Calculated properties

| Crystal | Symmetry | Method | Result |
|---|---|---|---|
| GeIrF8 | #2 | r2SCAN+rVV10 | conventional cell volume (10 atoms) 118.5 Å³ |
| KNaZnO2 | #12 | r²SCAN | conventional cell volume 296.4 Å³; number of atoms in the cell 20 |
| Cs2MnSnTe4 | #70 | SevenNet-0 (machine-learned potential) | conventional cell volume 2862 Å³; number of atoms in the cell 64 |
| Rb3ScOF4 | #71 | r²SCAN | conventional cell volume (18 atoms) 334.4 Å³ |
| MoBr2Cl2 | #71 | r2SCAN+D4 | conventional cell volume (20 atoms) 519.8 Å³; volume per atom 25.99 Å³ |
| CsRb5O2Br2 | #139 | MACE-MPA-0 (machine-learned potential) | conventional cell volume (20 atoms) 704.7 Å³ |
| BiSb3 | R-3m | r2SCAN+rVV10 | conventional cell volume (hexagonal axes, Z = 6) 773.0 Å³ |
| ZrTiGeSi3 | C2 | r²SCAN | conventional cell volume 189.4 Å³; number of formula units Z 2 |
| SnSi2 | #139 | r²SCAN | conventional cell volume 117.3 Å³; number of atoms in the cell 6 |
| Ge4Si3C | #156 | SevenNet-l3i5 (machine-learned potential) | conventional cell volume 155.1 Å³; number of atoms in the cell 8 |
| Zr3TiO8 | #8 | SevenNet-l3i5 (machine-learned potential) | conventional cell volume 350.3 Å³; number of formula units Z 2 |
| Bi2O2S | Pnnm | r²SCAN | conventional cell volume (Z = 2) 180.9 Å³ |
| Ir5CuAl4 | P4/mmm | r²SCAN | conventional cell volume 133.2 Å³; number of atoms in the cell 10 |
| Y3Pt2Ga | #123 | HSE06 | conventional cell volume (6 atoms) 131.4 Å³ |
| Zn3NiS4 | #160 | r²SCAN | conventional cell volume (hexagonal axes, Z = 3) 452.2 Å³; volume per atom 18.84 Å³ |
| AgGaI4 | #14 | r2SCAN+rVV10 | conventional cell volume 873.4 Å³; number of atoms in the cell 24 |